Simulation summary

compound, symmetry, method, remark, result
hexagonal MoN, P63/mmc, r2SCAN meta-GGA, -, total magnetic moment 0.00 μB/formula unit
tetragonal Ag2FeGeTe4, I-42m, DFT (PBEsol), not the ground state, total magnetic moment 3.34 μB per formula unit
tetragonal FePd2Pt, P4/mmm, DFT (PBEsol), -, net magnetic moment 4.27 μB/formula unit
triclinic F5GaMg, P1, r²SCAN0, -, net moment 0.00 μB/formula unit